First-principles data

Crystal  Symmetry  Method  Result
Mg2AlTaN4  Pmn21  r²SCAN  P_sp 114 μC/cm²; barrier height for polarisation switching, upper bound 35.6 meV per atom; polar double-well depth (upper bound) 29.9 meV per atom; upper bound on the ideal switching field 15.1 MV/cm; nonpolar reference energy per atom above the polar state 29.9 meV per atom
CaMnF4  P4/nbm  r²SCAN+U  P_sp 0.0 μC/cm²
15R-zinc sulfide  R3m  r²SCAN  P_sp 63.7 μC/cm²; barrier height for polarisation switching, upper bound 292 meV per atom; polar double-well depth (upper bound) 292 meV per atom; upper bound on the ideal switching field 76.6 MV/cm; nonpolar reference energy per atom above the polar state 292 meV per atom
orthorhombic HgCuSI  Pna21  r²SCAN+rVV10  P_sp 5.5 μC/cm²; barrier height for polarisation switching, upper bound 19.2 meV per atom; polar double-well depth (upper bound) 19.2 meV per atom; nonpolar reference energy per atom above the polar state 19.2 meV per atom
Sr2FeInO5  Cmc21  r²SCAN+U  P_sp 42.0 μC/cm²; barrier height for polarisation switching, upper bound 85.1 meV per atom; polar double-well depth (upper bound) 85.1 meV per atom; upper bound on the ideal switching field 39.3 MV/cm; nonpolar reference energy per atom above the polar state 85.1 meV per atom
trigonal Zn3CdO4  P3m1  r²SCAN  P_sp 85.6 μC/cm²; barrier height for polarisation switching, upper bound 82.9 meV per atom; polar double-well depth (upper bound) 82.9 meV per atom; upper bound on the ideal switching field 34.5 MV/cm; nonpolar reference energy per atom above the polar state 82.9 meV per atom